Simulation summary

At the r2SCAN+rVV10 level, TlHg3O2F3 (C2) shows a cell volume V (Z = 2) of 295.6 Å³ and a volume per atom of 16.42 Å³.
According to rVV10, Sn3Se4Te2 (P-3m1) has a cell volume V of 259.2 Å³ and a number of formula units Z of 1.
According to PET-OMAD-S (machine-learned potential), Hg4SnSeTe4 (R3m) has a cell volume V (hexagonal axes) of 802.6 Å³ and a number of formula units Z of 3.
According to r2SCAN, B2 NiSi has a cell volume V (2 atoms) of 22.00 Å³.
At the r2SCAN level, BaFeO2F (Imma) shows a cell volume V of 267.6 Å³ and a number of formula units Z of 4.
At the optB88-vdW level, ordered W0.75Mo0.25 (P4/nmm) shows a cell volume V (8 atoms) of 128.8 Å³.
According to r2SCAN, NaCaAs (P4/nmm) has a cell volume V (6 atoms) of 147.1 Å³.
According to r2SCAN+U, Mn4V2O9 (P-3c1) has a cell volume V (30 atoms) of 320.4 Å³ and a volume per atom of 10.68 Å³.
At the r2SCAN level, Sr3PtC2 (R-3m) shows a cell volume V (hexagonal axes, 18 atoms) of 387.0 Å³.
According to LDA, Rb2PdSe2 (Immm) has a cell volume V of 273.3 Å³ and a number of formula units Z of 2.
According to SevenNet-l3i5 (machine-learned potential), NbSeF2 (P4/mmm) has a cell volume V of 86.01 Å³ and a number of atoms in the cell of 4.
According to r2SCAN+SOC, TiMo8 (I4/mmm) has a cell volume V (Z = 2) of 281.5 Å³.